Simulation summary

r2SCAN run on LiHf6Be22 in Fm-3m, No. 225 finished: heat of formation = -0.2 eV atom⁻¹
PBEsol run on ordered AcHgIn0.5Ga2.5 in P-4m2, No. 115 finished: Allen–Dynes logarithmic average frequency = 8.8 meV, product λ⟨ω²⟩ of EPC constant and mean square phonon frequency = 35 meV²
PBE run on K2MnP in P4/nmm finished: density = 1.86 g/cc, decomposition energy ΔE_d (compound minus competing phases) = 17 meV/atom, atomization energy per atom = 2.61 eV atom⁻¹, density of states at the Fermi energy = 0.41 per eV per atom
PBE run on Ca2MgTeO6 in P2_1/c, No. 14 finished: heat of formation = -2.3 eV atom⁻¹
LDA run on NaLaO2 in R-3m, No. 166 finished: mean atomic volume = 15 Å^3/atom
r2SCAN run on antiperovskite Ti3TlN finished: density = 8.07 g/cc, decomposition energy ΔE_d (compound minus competing phases) = 38 meV/atom, atomization energy per atom = 5.05 eV atom⁻¹, density of states at the Fermi energy = 0.43 per eV per atom
PBEsol run on Li2ZrN2 in P-3m1, No. 164, +0.8% (0001) biaxial strain finished: theoretical energy band gap = 1.8 eV
PBEsol run on ordered Mg0.5Cd0.25Hg0.25Te in P1, No. 1, V_{Te}^0 defect (next to 2 Cd and 2 Mg), periodic cell with 32 atoms finished: average outward displacement of the defect's nearest neighbors = -0.199 angstrom, maximum change in position of a host atom = 0.900 angstrom
PBE+D3(BJ) run on rock-salt AgCl in Fm-3m, No. 225, +2.4% (111) biaxial strain finished: theoretical lowest direct band-gap energy E_dir = 2.891 eV [experimental value: unstrained AgCl (Fm-3m): smallest direct gap = 5.15 eV (single crystal, direct transition at zone centre)]
r²SCAN+U run on BiMn2O2(PO4) in Cmc2_1, No. 36 finished: density = 5.60 g/cc
PBEsol run on Na in P63/mmc finished: density = 1.049 g/cc, mean distance to the closest neighbouring atom = 3.685 angstrom, unit cell dimension a = 3.685 angstrom, unit cell dimension c = 6.192 angstrom, mean distance between the sodium site and the 12 closest atoms = 3.720 angstrom [experimental value: density = 1.009 g/cm³ (hcp, 5 K, X-ray), a = 3.767, c = 6.154 Å (hcp A3, below 51 K)]
PBE+D3(BJ) run on TiSnS4 in C2/m, sheet, 2 layers finished: cleavage energy = 0.4 J/m^2